## cubic Co in Im-3m
PET-OMat-S (machine-learned potential) results
cell volume V (2 atoms): 22.02 Å³

## rhombohedral Ru3Y2Si in R-3m
r²SCAN results
conventional cell volume (hexagonal axes, 18 atoms): 311.4 Å³